DFT results

Mg2Au9Zn (space group P4/mmm), neutral B interstitial, 24-atom cell, from the pure elements / GGA-PBEsol / ΔEf: 1.77 eV
Ba2Pd4AuGe3 (space group P-4m2), neutral Ge vacancy (4-fold site), 30-atom cell, from the pure elements / PET-OMAD-S (machine-learned potential) / ΔEf: 0.85 eV
AlHf6Mo (space group C2/m, #12), neutral Hf on the Al site, 32-atom supercell, elemental reference states / r²SCAN / ΔEf: 2.45 eV
Mn4NbZr (space group F-43m, #216), neutral missing Nb atom, 24-atom supercell, elemental reference states / PET-OMat-S (machine-learned potential) / ΔEf: 3.06 eV
KLiMgSe2 (space group I-4m2), neutral Se vacancy, Se-rich / HSE / ΔEf: 4.14 eV
Cs3IrF6 (space group C2/m), neutral Cs vacancy (9-fold site), 30-atom cell, from the pure elements / SevenNet-l3i5 (machine-learned potential) / ΔEf: 2.26 eV
Ca3Ag4Al7 (space group P-1), neutral Ag vacancy (9-fold site), 28-atom cell, from the pure elements / HSE (remark: doubtful: it includes the strain energy of another functional's geometry) / ΔEf: 1.09 eV
Zn3Zr (space group Pm-3m, #221), neutral Zn on the Zr site, 32-atom supercell, Zr-rich conditions / HSE (remark: doubtful: it includes the strain energy of another functional's geometry) / ΔEf: 1.97 eV
HfZr2N3 (space group P-6m2), neutral Zr vacancy (site 3 of 3), 48-atom cell, from the pure elements / HSE (remark: doubtful: it includes the strain energy of another functional's geometry) / ΔEf: 4.37 eV
ordered Ga0.375Al0.625As (space group Pm, #6), neutral missing As atom (site 3 of 8), 32-atom supercell, elemental reference states / r²SCAN / ΔEf: 4.36 eV
blue gold (AuIn2), neutral missing Au atom, Au-rich conditions / r²SCAN / ΔEf: 1.28 eV
AgAu2Y3 (space group P4/mmm, #123), neutral missing Au atom, 24-atom supercell, elemental reference states / SevenNet-0 (machine-learned potential) / ΔEf: 1.77 eV
AlAsCdSe (space group R3m, #160), neutral missing Se atom, Se-rich conditions / r²SCAN / ΔEf: 2.69 eV
ordered Mg0.125Zn0.875O (space group C2, #5), neutral missing O atom (site 1 of 4), 32-atom supercell, elemental reference states / r²SCAN+D3(BJ)-ATM / ΔEf: 4.11 eV
Cu5Rh2 (space group P-1, #2), neutral interstitial H, 28-atom supercell, Cu-rich conditions / r²SCAN / ΔEf: 0.01 eV
ordered Ba0.75Ca0.25Te (space group Cmmm, #65), neutral interstitial O, 32-atom supercell, elemental reference states / r²SCAN+D3(BJ)-ATM (remark: doubtful: it includes the strain energy of another functional's geometry) / ΔEf: -1.39 eV
Y10IrAl3 (space group P63/mmc), neutral Al vacancy, Al-rich / r²SCAN / ΔEf: 1.73 eV
Au4Ga3Y2Zn (space group P-4m2, #115), neutral missing Au atom (site 3 of 3), 30-atom supercell, elemental reference states / BEEF-vdW (remark: doubtful: it includes the strain energy of another functional's geometry) / ΔEf: 0.33 eV
pyrochlore Mn2O7Sc2, neutral missing O atom, 48f site at (0.34, 0.12, 0.12), O-rich conditions / r²SCAN+U / ΔEf: 2.35 eV
Br2Cl4Cs2Te (space group I4/mmm, #139), neutral missing Cs atom, 36-atom supercell, elemental reference states / MS-B86bl (remark: doubtful: it includes the strain energy of another functional's geometry) / ΔEf: 4.55 eV
AlC2Nb2W (space group P6_3mc, #186), neutral W on the Al site, 48-atom supercell, elemental reference states / GGA-PBEsol / ΔEf: 1.95 eV
Ni(VO)2(PO4)2·4H2O (space group I4/m, #87), neutral missing P atom, P-rich conditions / r²SCAN+U / ΔEf: 8.41 eV
O13Sc2Zr5 (space group R3, #146), neutral missing O atom, O-rich conditions / r²SCAN / ΔEf: 5.45 eV
PPd5Sn (space group P4/mmm, #123), neutral missing P atom, P-rich conditions / r²SCAN / ΔEf: 2.01 eV
B2Nb4PSn (space group P-6m2, #187), neutral Sn interstitial, 32-atom supercell, elemental reference states / SevenNet-0 (machine-learned potential) / ΔEf: 4.85 eV
CGe2Si9 (space group Cm, #8), neutral Ge interstitial, 36-atom supercell, elemental reference states / PET-OMAD-S (machine-learned potential) / ΔEf: 3.55 eV
ordered Ga0.25Al0.75As (space group R3m, #160), neutral missing Al atom (site 2 of 6), 48-atom supercell, elemental reference states / HSE (remark: doubtful: it includes the strain energy of another functional's geometry) / ΔEf: 5.04 eV